compound, method, remark, result
10^19.35 cm⁻³ Ga-doped germanium grown at a temperature of 800 °C, VASP (PBEsol with hybrid band edges), an upper limit, log₁₀ of the charge carried by compensating defects in e per cm³ 12
"CuAlS2 doped to 10^16 cm⁻³ with zinc, grown at 950 °C in 10^−2 bar of hydrogen with anion and copper shares of 1 and 1 respectively, and subsequently annealed at 400 °C", HSE (33% exact exchange) defect energies with mass action, "hydrogen from H2 or its compound with the anion, whichever gives it the lower chemical potential", log₁₀ of the charge carried by compensating defects in e per cm³ 17.29; dopant supersaturation -1.07 eV